First-principles data

BaIn6O12Sr2 [P-6, No. 174]; r2SCAN; energy above hull: 18 meV/atom; cohesive energy: 4.78 eV/atom; density: 6.91 g/cm³
amorphous Hf21.7Al6.5Si6.2O65.6; r2SCAN (remark: a learned potential made the glass); static dielectric constant: 14.394